When V2MoSe4S2 (P3m1) is calculated with r2SCAN+rVV10, the average atomic basin volume of vanadium from Bader analysis is 9.7 Å³, the average atomic basin volume of molybdenum from Bader analysis is 12.9 Å³, the average atomic basin volume of selenium from Bader analysis is 25.8 Å³ and the average atomic basin volume of sulfur from Bader analysis is 23.3 Å³.

We ran PBEsol+DMFT on the (100) surface plane of Hf₂TiCrN₄ (hafnium titanium chromium nitride) (I4̄m2) (t_film = 10.9 Å) and found that its maximum dynamically screened moment of a d shell in the paramagnetic state is 3.917 Bohr magnetons and its instantaneous d-shell moment (maximum over sites) is 4.048 Bohr magnetons.